Calculated properties

r2SCAN predicts that Co1 Cu4 Pd3 (Im-3m) (remark: the magnetic order is undecided) has a total magnetization per formula unit of 0.00 μ_B. r2SCAN predicts that Nb2InSn (P-6m2) has a total magnetization per formula unit of 0.00 μ_B. r2SCAN gives Co2Sn3Se3 (R-3) a total magnetization per formula unit of 0.00 μ_B. HSE06+D3 gives ferrous sulfate (FeSO<sub>4</sub>) (Pnma) (remark: D3 may have made this false; in its own antiferromagnetic order) a total magnetization per formula unit of 0.00 μ_B. r²SCAN+U+rVV10 predicts that Cu1 Lu1 O3 (Cmcm) (remark: the magnetic order is undecided) has a total magnetization per formula unit of 0.64 μ_B. r2SCAN gives B2 Ni1 Ti2 (Immm) a total magnetization per formula unit of 0.00 μ_B. r2SCAN gives As1 Ga2 In2 O10 Tl1 (R-3) a total magnetization per formula unit of 0.00 μ_B. r2SCAN gives Be3 Ru1 (Pm-3m) a total magnetization per formula unit of 0.00 μ_B.